DFT results

[r2SCAN with HSE06 band edges] cubic Al5Bi3O12 (space group Ia-3d), interstitial Al (Al_i), at the allowed chemical potentials that minimize its formation energy (remark: further charges may be stable): formation energy with Fermi level in mid gap = 5.29 eV
[r2SCAN+rVV10 with HSE06 band edges] ReI3 (space group P21/m), I vacancy, site 4f at 0.15 0.59 0.98, in equilibrium with the phases into which the crystal would decompose (remark: further charges may be stable): formation energy with Fermi level in mid gap = 1.55 eV
[r2SCAN with HSE06 band edges] monoclinic HgAg2GeS4 (space group Pc), Ag monovacancy (V_Ag), 2a site (0.23, 0.32, 0.75), most favorable growth conditions for the defect (remark: further charges may be stable): formation energy with Fermi level in mid gap = 0.33 eV
[r2SCAN+rVV10 with HSE06 band edges] SrCa2BiN (space group P4/mmm), La on Ca's site, in the growth that favours it most: formation energy with Fermi level in mid gap = -0.17 eV
[r2SCAN with HSE06 band edges] orthorhombic BaTe2O6 (space group Cmcm), Ba monovacancy (V_Ba), at the allowed chemical potentials that minimize its formation energy (remark: further charges may be stable): formation energy with Fermi level in mid gap = 2.18 eV
[r2SCAN with HSE06 band edges] rhombohedral ordered Mg0.5Zn0.5Se0.5S0.5 (space group R3m), Li incorporated on the Mg sublattice (Li_Mg), at the allowed chemical potentials that minimize its formation energy (remark: further charges may be stable): formation energy with Fermi level in mid gap = -0.06 eV
[r2SCAN with HSE06 band edges] tetragonal ordered Ge0.25Si0.75 (space group P-4m2), P incorporated on the Ge sublattice (P_Ge), at the allowed chemical potentials that minimize its formation energy (remark: further charges may be stable): formation energy with Fermi level in mid gap = 0.26 eV
[r2SCAN with HSE06 band edges] orthorhombic ZnCd2O3 (space group Imm2), In incorporated on the Cd sublattice (In_Cd), at the allowed chemical potentials that minimize its formation energy (remark: further charges may be stable; Its formation energy is below zero at every Fermi level, so either the crystal takes up this defect in bulk, or a competing phase that would limit it isn't listed): formation energy with Fermi level in mid gap = -1.38 eV
[r2SCAN with HSE06 band edges] trigonal caesium nitrite (space group P3121), Cd incorporated on the Cs sublattice (Cd_Cs), in equilibrium with the competing phases the host would decompose into (remark: further charges may be stable): formation energy with Fermi level in mid gap = 3.51 eV
[r2SCAN with HSE06 band edges] Ca3Ga2N4 (space group C2/c), Tb on Ca's site, site 4e at 0 0.1 0.25, in the growth that favours it most: formation energy with Fermi level in mid gap = 0.83 eV
[r2SCAN with HSE06 band edges] tetragonal Al2CuAgS4 (space group I-42m), Al-on-Cu antisite (Al_Cu), at the allowed chemical potentials that minimize its formation energy (remark: further charges may be stable): formation energy with Fermi level in mid gap = 1.85 eV
[r2SCAN with HSE06 band edges] tetragonal HgCuAgGeS4 (space group I-4), N incorporated on the S sublattice (N_S), at the allowed chemical potentials that minimize its formation energy: formation energy with Fermi level in mid gap = 3.14 eV
[r2SCAN+rVV10 with HSE06 band edges] tetragonal In2CdGeAs4 (space group I-42m), Ge-on-In antisite (Ge_In), at the allowed chemical potentials that minimize its formation energy: formation energy with Fermi level in mid gap = 0.08 eV
[r2SCAN with HSE06 band edges] hexagonal HfBaSi3O9 (space group P-6c2), Si monovacancy (V_Si), at the allowed chemical potentials that minimize its formation energy: formation energy with Fermi level in mid gap = 5.38 eV
[r2SCAN+rVV10 with HSE06 band edges] orthorhombic AlSr3P3 (space group Cmce), interstitial Sr (Sr_i), at the allowed chemical potentials that minimize its formation energy (remark: further charges may be stable): formation energy with Fermi level in mid gap = 2.40 eV
[r2SCAN with HSE06 band edges] monoclinic Ho3TbS6 (space group P21/m), interstitial Tb (Tb_i), at the allowed chemical potentials that minimize its formation energy (remark: further charges may be stable): formation energy with Fermi level in mid gap = -0.34 eV
[r2SCAN with HSE06 band edges] ZnTaO3F (space group P-1), S on F's site, in the growth that favours it most (remark: further charges may be stable): formation energy with Fermi level in mid gap = 2.42 eV
[r2SCAN with HSE06 band edges] chalcopyrite silver aluminium diselenide, Br incorporated on the Se sublattice (Br_Se), at the allowed chemical potentials that minimize its formation energy (remark: further charges may be stable): formation energy with Fermi level in mid gap = 0.87 eV
[r2SCAN+rVV10 with HSE06 band edges] orthorhombic stannous selenide (space group Pnma), Li incorporated on the Sn sublattice (Li_Sn), at the allowed chemical potentials that minimize its formation energy: formation energy with Fermi level in mid gap = 0.34 eV
[r2SCAN with HSE06 band edges] tetragonal beryllium monoxide (space group P42/mnm), S incorporated on the O sublattice (S_O), at the allowed chemical potentials that minimize its formation energy: formation energy with Fermi level in mid gap = 3.14 eV
[r2SCAN+rVV10 with HSE06 band edges] antifluorite dipotassium telluride, N incorporated on the Te sublattice (N_Te), at the allowed chemical potentials that minimize its formation energy: formation energy with Fermi level in mid gap = 3.11 eV
[r2SCAN with HSE06 band edges] orthorhombic Y4GeO8 (space group Pnma), interstitial Y (Y_i), at the allowed chemical potentials that minimize its formation energy (remark: further charges may be stable): formation energy with Fermi level in mid gap = 4.39 eV
[r2SCAN+rVV10 with HSE06 band edges] tetragonal ordered CuGa0.5Al0.5Te2 (space group I-4), Cu monovacancy (V_Cu), Wyckoff 2c, x = 0, y = 0.5, z = 0.25, in the chemical potential limit that most favors the defect: formation energy with Fermi level in mid gap = -0.34 eV
[r2SCAN with HSE06 band edges] tetragonal ordered Cd0.5Zn0.5GeP2 (space group I-4), Cd monovacancy (V_Cd), at the allowed chemical potentials that minimize its formation energy: formation energy with Fermi level in mid gap = 1.59 eV